Simulation summary

1. tetragonal MnRu3In4Sn4 [P4]: DFT (PBEsol) conventional cell volume (12 atoms) 236.2 Å³
2. Sr2CaTe3 [P-3m1]: DFT-LDA conventional cell volume (6 atoms) 199.3 Å³
3. rhombohedral Pb2CaB6O12 [R-3]: r2SCAN+rVV10 conventional cell volume (hexagonal axes) 731.9 Å³, number of atoms in the cell 63, volume per atom 11.62 Å³
4. tetragonal CsK2Hg2Br7 [I4/mmm]: r2SCAN+rVV10 conventional cell volume (Z = 2) 833.0 Å³
5. monoclinic KNaTiO3 [C2/c]: DFT (PBEsol) conventional cell volume (24 atoms) 341.4 Å³
6. monoclinic Ba2Sr2Cu3CoO12 [Pm]: r2SCAN meta-GGA conventional cell volume 470.0 Å³, number of formula units Z 2, volume per atom 11.75 Å³
7. rhombohedral Sn2Te2S [R-3m]: rev-vdW-DF2 conventional cell volume (hexagonal axes, Z = 3) 429.4 Å³
8. cubic MgIr2Si [Fm-3m]: DFT (PBEsol) conventional cell volume (Z = 4) 212.8 Å³